DFT results

## BaSnF6 (R-3)
HSE06 results
unit cell volume (hexagonal axes): 366.0 Å³
number of formula units Z: 3
volume per atom: 15.25 Å³

## CuZr (R-3m)
MEAM (force field) results
volume of the conventional unit cell (hexagonal axes): 108.7 Å³
number of formula units Z: 3

## PbHfF7 (P1)
r2SCAN results
conventional cell volume (18 atoms): 273.8 Å³

## Ca2YS3 (P-3m1)
r2SCAN results
unit cell volume (6 atoms): 133.3 Å³

## Ca5LaN4 (C2/m)
r2SCAN results
cell volume (20 atoms): 410.5 Å³

## dhcp Al (P63/mmc)
SCAN results
unit cell volume (4 atoms): 64.98 Å³
volume per atom: 16.24 Å³

## KBaHgAs (F-43m)
PBEsol+D3(BJ) results
unit cell volume (16 atoms): 463.8 Å³

## ZnHg5Te6 (P31m)
MACE-MPA-0+D3(BJ) (machine-learned potential) results
volume of the conventional unit cell (Z = 1): 408.2 Å³

## Ga2AlAs2Sb (P3m1)
r²SCAN+rVV10 results
unit-cell volume: 147.3 Å³
number of formula units Z: 1
volume per atom: 24.55 Å³

## Sr4PdCu3 (Pmm2)
r2SCAN results
volume of the conventional unit cell (8 atoms): 224.5 Å³

## In2S2Se (P-3m1)
PBE+D3(BJ) results
cell volume V (5 atoms): 134.3 Å³

## TaIr3 (R-3m)
r2SCAN results
unit cell volume (hexagonal axes): 533.3 Å³
number of atoms in the cell: 36

## TaW2Mo (C2/m)
EAM (force field) results
unit-cell volume (Z = 2): 130.1 Å³

## In6Sb5N (P31m)
r2SCAN results
unit cell volume (Z = 1): 370.9 Å³
volume per atom: 30.91 Å³

## MgCdZnO3 (P-3m1)
PBEsol results
cell volume V: 127.5 Å³
number of atoms in the cell: 12

## WRu3Ge4 (R3)
r²SCAN+D3(BJ) results
conventional cell volume (hexagonal axes): 344.7 Å³
number of atoms in the cell: 24
volume per atom: 14.36 Å³

## YCuSe2 (R-3m)
LDA results
volume of the conventional unit cell (hexagonal axes, 12 atoms): 326.8 Å³
volume per atom: 27.24 Å³

## SiSe2 (C2/m)
SOGGA results
unit-cell volume (18 atoms): 359.7 Å³

## Zn2InGa9 (I41/amd)
r2SCAN results
volume of the unit cell (48 atoms): 897.1 Å³
volume per atom: 18.69 Å³

## Li2GeO3 (Cmc21)
PBEsol results
conventional cell volume (Z = 4): 254.9 Å³

## Ag16PtSn7Se16S8 (Pm)
r²SCAN+rVV10 results
volume of the conventional unit cell (48 atoms): 1216 Å³

## PbSiO4 (F-43m)
HSE06 results
unit cell volume: 570.6 Å³
number of atoms in the cell: 24

## Ga2Sn2S5 (Pna21)
LDA results
cell volume V (Z = 4): 790.9 Å³
volume per atom: 21.97 Å³

## double perovskite Ca3WO6
r²SCANh results
unit cell volume: 255.4 Å³
number of formula units Z: 2

## tetragonal CrB
r2SCAN results
unit cell volume (Z = 8): 131.5 Å³

## Zr6AlC4 (Cmcm)
r2SCAN results
conventional cell volume: 677.2 Å³
number of atoms in the cell: 44
volume per atom: 15.39 Å³

## CaAu5 (P6/mmm)
PBEsol results
volume of the unit cell: 120.6 Å³
number of formula units Z: 1
volume per atom: 20.10 Å³

## Zr3C2N (I4/mmm)
PET-OMAD-S (machine-learned potential) results
cell volume (Z = 2): 148.7 Å³

## bcc Sr
r2SCAN results
cell volume V (2 atoms): 111.3 Å³
volume per atom: 55.65 Å³

## Nb3VO10 (P1)
PET-OMAD-S (machine-learned potential) results
cell volume: 161.8 Å³
number of atoms in the cell: 14
volume per atom: 11.56 Å³

## GeSiC (Cm)
HISS+SOC results
conventional cell volume (Z = 4): 166.8 Å³

## RbBa3BiZn2Ge3O14 (P21)
r2SCAN results
unit cell volume (48 atoms): 818.4 Å³
volume per atom: 17.05 Å³